Computed values

PET-OMat-S (machine-learned potential) run on SnMnIn2Te4 (I-42m) finished: cell volume V (16 atoms) = 521.0 Å³
PBE+D3(BJ) run on Mo2S3Se (P21/m) finished: unit cell volume = 214.9 Å³, number of formula units Z = 2
PBEsol run on Li2TaNbO6 (R3) finished: cell volume V (hexagonal axes) = 317.1 Å³, number of formula units Z = 3
PBEsol run on GaInSb2 (Ima2) finished: unit cell volume (32 atoms) = 1004 Å³, volume per atom = 31.37 Å³
r2SCAN run on fcc Ni finished: volume of the conventional unit cell = 42.10 Å³, number of atoms in the cell = 4, volume per atom = 10.52 Å³
PET-OMat-S (machine-learned potential) run on AlFe2 (P-3m1) finished: cell volume V (3 atoms) = 36.84 Å³
r2SCAN run on Zn2Ag2La3Si4 (Immm) finished: unit cell volume = 466.8 Å³, number of formula units Z = 2
r2SCAN run on Ca2Ni4GeSb3 (P-4m2) finished: volume of the unit cell = 187.1 Å³, number of formula units Z = 1, volume per atom = 18.71 Å³
r2SCAN run on ZrU3P2N4 (P-3m1) finished: conventional cell volume = 321.4 Å³, number of atoms in the cell = 20
PBEsol run on Pd3RuSc4 (P4/mmm) finished: volume of the unit cell = 135.9 Å³, number of formula units Z = 1
optPBE-vdW run on Rb2MgGeO4 (I-4) finished: unit-cell volume = 275.0 Å³, number of atoms in the cell = 16
PBE run on AlGaP2 (R3m) finished: unit-cell volume (hexagonal axes) = 250.6 Å³, number of formula units Z = 3
PBEsol run on CSn2N4 (Pm) finished: conventional cell volume (Z = 2) = 176.1 Å³
PBEsol run on Cd5FeZr6 (Immm) finished: unit-cell volume (Z = 2) = 480.6 Å³
BEEF-vdW run on VP (I41md) finished: cell volume (8 atoms) = 106.1 Å³
HSE06 run on Fe2LiO3 (P-1) finished: unit-cell volume (Z = 2) = 109.3 Å³
PET-OMat-S (machine-learned potential) run on Mo3Ag (P4/mmm) finished: volume of the unit cell (4 atoms) = 65.87 Å³, volume per atom = 16.47 Å³
PET-OMAD-S (machine-learned potential) run on Cd2Hg2SnS5 (Imm2) finished: cell volume V (Z = 2) = 529.7 Å³, volume per atom = 26.48 Å³
PW91 run on rock-salt SiC finished: volume of the conventional unit cell (Z = 4) = 67.08 Å³, volume per atom = 8.385 Å³
SG4 run on Al3NiLa4 (Pmm2) finished: cell volume V (8 atoms) = 211.3 Å³
PBEsol run on CdIn2 (Fm-3m) finished: unit cell volume = 316.6 Å³, number of formula units Z = 4
PBEsol run on ZnMg3S4 (Cmmm) finished: unit cell volume (16 atoms) = 271.7 Å³, volume per atom = 16.98 Å³
PBEsol run on face-centered cubic Cs finished: unit cell volume (4 atoms) = 438.2 Å³, volume per atom = 109.6 Å³
MACE-MPA-0 (machine-learned potential) run on ilmenite-type MnGeO3 (R-3) finished: conventional cell volume (hexagonal axes) = 332.3 Å³, number of atoms in the cell = 30, volume per atom = 11.08 Å³
r2SCAN run on GaCuOS (P21/c) finished: volume of the conventional unit cell (16 atoms) = 268.0 Å³
r2SCAN run on Zr3CS3 (P21/m) finished: unit-cell volume = 256.8 Å³, number of atoms in the cell = 14, volume per atom = 18.34 Å³
MACE-MPA-0 (machine-learned potential) run on Pb2Hg3Cs2S8 (P-1) finished: cell volume = 485.4 Å³, number of formula units Z = 1, volume per atom = 32.36 Å³
PBEsol run on MgSmPd4In2 (R-3m) finished: cell volume V (hexagonal axes, Z = 3) = 438.0 Å³, volume per atom = 18.25 Å³
r2SCAN run on In3CuAs2Se2 (P-4m2) finished: cell volume V (Z = 1) = 212.5 Å³
RPBE run on ZrHfScLiO6 (I-4) finished: unit cell volume (Z = 2) = 256.8 Å³, volume per atom = 12.84 Å³
PBEsol run on δ2-MoN finished: unit cell volume = 39.19 Å³, number of formula units Z = 2, volume per atom = 9.798 Å³
r2SCAN run on InMoTa2 (Fm-3m) finished: unit cell volume (Z = 4) = 287.3 Å³